Computed values

| Formula | Space group | Functional | Remark | Result |
|---|---|---|---|---|
| SnGe₉ | Imm2 | GFN1-xTB (tight binding) | - | volume of the unit cell 499.8 Å³; number of formula units Z 2; volume per atom 24.99 Å³ |
| Ga₂RhRu | P4/mmm | PBEsol | - | volume of the unit cell (Z = 1) 53.36 Å³ |
| Al₅PtNi | R3m | PET-OMat-S (machine-learned potential) | - | volume of the unit cell (hexagonal axes) 313.9 Å³; number of atoms in the cell 21 |
| CSi2O6 | C2 | r²SCAN | - | volume of the unit cell (18 atoms) 185.1 Å³; volume per atom 10.28 Å³ |
| MoWV₂Zr₂ | C2/m | r²SCAN | - | volume of the unit cell 208.6 Å³; number of formula units Z 2 |
| fluorite-type In₂Pt | - | rVV10 | - | volume of the unit cell (Z = 4) 280.3 Å³ |
| MgFe₂Y₃ | P4/mmm | r²SCAN | doubtful: it relaxed to a cell whose proportions differ from the given one's by over 8% | volume of the unit cell (6 atoms) 142.0 Å³ |
| ZnCdSeTe | R3m | SevenNet-0+D3(BJ) (machine-learned potential) | - | volume of the unit cell (hexagonal axes, 12 atoms) 340.6 Å³ |
| Pt₃TiSb₅ | P2₁ | r2SCAN+rVV10 | - | volume of the unit cell 787.0 Å³; number of atoms in the cell 36 |
| NiMg₂La | Cmcm | r²SCAN | - | volume of the unit cell (Z = 4) 357.0 Å³ |
| Al₂Mg₂Sr | I4/mmm | optB86b-vdW | - | volume of the unit cell (10 atoms) 252.6 Å³ |
| Fe₂YLaCSi₂ | Cm | PBEsol | - | volume of the unit cell (Z = 2) 223.5 Å³; volume per atom 15.97 Å³ |